compound  space group  theory  result
AgCu2Ti  Fm-3m  HSE06 hybrid DFT  calculated bandgap energy 0.00 eV
BiGaMg14  Amm2  r2SCAN meta-GGA  Fermi-level DOS projected onto Ga 4s orbitals (per eV per Ga atom) 0.066; Fermi-level DOS projected onto Ga 4p orbitals (per eV per Ga atom) 0.43; Fermi-level DOS projected onto Bi 6s orbitals (per eV per Bi atom) 0.036; Fermi-level DOS projected onto Bi 6p orbitals (per eV per Bi atom) 0.25